Simulation summary

Ba2CaTeO6 [Fm-3m] by r²SCAN => mean CLTE (1000 K) 12.2 10⁻⁶/K, mean CLTE (1300 K) 12.3 10⁻⁶/K
Ga3AlN4 [#160], +1.6% uniaxial strain along [11-20] by r²SCAN => E_strain 2.643 meV per atom, applied uniaxial stress (σ > 0 for tension) 4.715 GPa
Fe2Pd3Zn [#123] by r²SCAN => lattice parameter along the a axis 2.760 Å, cell length c 10.87 Å, volumetric mass density 9.957 g cm⁻³, mean nearest-neighbour distance 2.658 Å, mean Zn–neighbor distance (12 nearest neighbors) 2.682 Å
Ba2AgAu4Sb3 [P-4m2] by HSE06 => calculated energy gap 0.0 eV
PbFCl-type praseodymium oxide chloride by r²SCAN => cV(298 K) 0.341 kJ/(kg K)
Li3SmSb2 [P-3m1], Li vacancy, site 1a at 0 0 0, in the growth that favours it most by r2SCAN with HSE06 band edges => defect formation energy at the valence band maximum (q = 0) -0.06 eV, defect formation energy at the valence band maximum (q = -1) -0.05 eV
Co6Mn5Fe [#12] by MEAM (force field) (remark: without LO-TO splitting) => highest optical phonon frequency at Γ 293 cm^-1
Nb3VIr4 [#10] by r²SCAN => C46 38.6 GPa
Ba5Ir2O10 [#20], (010) face, terminated by Ba (out of Ba3Ir2) over O, 4 O, Ba2Ir2 (out of Ba3Ir2) and 2 O by r²SCAN => change in distance of the outermost Ba atoms from the slab midplane on relaxation -0.33 Å
ScSiGeTaO8 [#119] by PBEsol => volume per atom 11 Å3/atom
V3Si0.75Sb0.25 [#223], chemically disordered alloy by r²SCAN => energy of mixing 6.8 meV per atom, alloy interaction parameter 0.145 eV per shared site, spin magnetisation per atom 0.00 Bohr magnetons per atom, volumetric mass density 6.37 g cm⁻³, (V − V_Vegard)/V_Vegard 0.3 %
Pb3Sn3Se2Te4 [#12], -3% biaxial strain in the (010) plane by PBEsol (remark: doubtful: differences from other cells or methods may come from unequal k-meshes, smearings or other settings) => lowest zone-center optical phonon frequency (negative if imaginary) 15.07 cm^-1